Simulation summary

| Crystal | Symmetry | Functional | Remark | Result |
|---|---|---|---|---|
| Cu₂VZrGe₄ | P4mm | DFT-r2SCAN | - | unit cell volume (8 atoms) 121.7 Å³ |
| yttrium monoaluminate (YAlO₃) | P3m1 | DFT-PBEsol | - | cell volume V 59.29 Å³; number of atoms in the cell 5 |
| PtTe | R3̄m | DFT (LDA) | - | unit cell volume (hexagonal axes) 264.1 Å³; number of formula units Z 6 |
| Zn₂Cd₃PbSe₆ | Cm | DFT-HSE06 | - | unit cell volume 658.8 Å³; number of formula units Z 2; volume per atom 27.45 Å³ |
| PdIr₃Mg₂Si₄ | P4̄m2 | DFT-r2SCAN | - | unit cell volume (10 atoms) 157.5 Å³ |
| InTiBr₆ | R3̄ | SevenNet-l3i5 (machine-learned potential) | - | cell volume (hexagonal axes, Z = 3) 722.0 Å³ |
| PaRhPd2 | P4/mmm | DFT-PBEsol | - | conventional cell volume 66.48 Å³; number of formula units Z 1 |
| CdSb₂ | Pna2₁ | r2SCAN+rVV10 | - | volume of the unit cell (Z = 4) 423.8 Å³ |
| Li2HF | Pmc21 | DFT-r2SCAN | - | cell volume 79.76 Å³; number of atoms in the cell 8 |
| Nb3MoRu | Cmcm | DFT-r2SCAN | - | cell volume V (20 atoms) 331.6 Å³ |
| Ti3Co5Al4 | Pmm2 | DFT-PBEsol | - | cell volume (Z = 1) 152.1 Å³; volume per atom 12.68 Å³ |
| CsKAgInBr6 | F-43m | DFT (LDA) | - | cell volume 1239 Å³; number of formula units Z 4 |
| Cd₂ZnF₂Br₄ | I4/mmm | DFT (LDA) | - | unit cell volume 514.2 Å³; number of formula units Z 2; volume per atom 28.56 Å³ |
| Sb₄As₂Se₂S | C2/m | SevenNet-l3i5 (machine-learned potential) | doubtful: it relaxed to a cell whose proportions differ from the given one's by over 8% | volume of the unit cell 522.4 Å³; number of formula units Z 2; volume per atom 29.02 Å³ |
| NiTe2 | Cmcm | DFT (LDA) | - | unit-cell volume 267.6 Å³; number of atoms in the cell 12 |
| AlGaS₃ | Cmc2₁ | r2SCAN+D3(BJ) | - | cell volume (20 atoms) 388.0 Å³ |
| AuK₅As₂ | P6₃/mmc | revPBE | - | cell volume (Z = 2) 596.9 Å³ |
| Sr₂OTe | Cmcm | DFT-HSE06 | - | unit cell volume 455.3 Å³; number of atoms in the cell 16 |
| La4O | Pm-3m | DFT-HSE06 | - | conventional cell volume (Z = 1) 141.3 Å³ |
| Al₆CuNi | P6̄m2 | EAM (force field) | - | volume of the conventional unit cell 133.2 Å³; number of atoms in the cell 8 |
| V₂W | Fd3̄m | DFT-PBE | - | volume of the unit cell (Z = 8) 342.5 Å³ |
| Pb₂Ti₂Ca | P4/nmm | SevenNet-0 (machine-learned potential) | - | unit-cell volume (10 atoms) 265.3 Å³ |
| α-quartz GeO2 | P3221 | DFT-PBEsol | - | cell volume 122.7 Å³; number of formula units Z 3 |
| GaAlC | F-43m | PBE+D3 | - | cell volume (Z = 4) 166.8 Å³ |